When La₂Nb₂O₇ (#12) is calculated with PBEsol, the volume is 17.1 Å³ per atom.
We ran r2SCAN on Mn₂Pd₈Te (#12) and found that its states at the Fermi level is 0.43 per eV per atom.
When SrCuCoF₆ (#5) is calculated with r2SCAN+U, the mean Bader basin volume (Sr) is 17.7 Å³, the mean Bader basin volume (Cu) is 9.0 Å³, the mean Bader basin volume (Co) is 9.2 Å³ and the mean Bader basin volume (F) is 15.3 Å³.
We ran HSE06 on a missing Te atom in Mg₃HgTe₄ (#215) (remark: further charges may be stable) and found that its transition level above valence band (+2/0) is 1.15 eV and its transition level below conduction band (+2/0) is 0.83 eV.